IrSbTe (P213)
functional: r2SCAN meta-GGA
mh* (Fröhlich model): 0.31 mₑ
electron Fröhlich mass: 1.0 mₑ